DFT results

MACE-MPA-0 (machine-learned potential) gives the (10-11) surface of SnGe (P63/mmc) (10.9 Å film, hydrogen-capped) a surface energy relative to the bulk and H2 molecules of 0.343 J/m².